Computed values

r²SCAN run on VMnP4 (Cm) finished: unit cell volume (12 atoms) = 158.3 Å³
EAM (force field) run on AlNi (R-3m) finished: unit cell volume (hexagonal axes, 6 atoms) = 73.42 Å³
r2SCAN+D3(BJ) run on H12CuSnN2O6 (P-1) finished: unit cell volume (22 atoms) = 164.7 Å³
r²SCAN run on Zr2Nb3Si3 (P63/mcm) finished: unit cell volume = 278.2 Å³, number of formula units Z = 2, volume per atom = 17.39 Å³
r²SCAN run on Mg2Co2Si (P4/mbm) finished: unit cell volume (10 atoms) = 139.9 Å³, volume per atom = 13.99 Å³
r2SCANh run on InAl4P5 (I-4) finished: unit cell volume (20 atoms) = 427.2 Å³
SCAN run on SiSn (R-3m) finished: unit cell volume (hexagonal axes) = 321.9 Å³, number of formula units Z = 6
r²SCAN run on Pb3SeTe2 (C2/c) finished: unit cell volume (Z = 4) = 793.6 Å³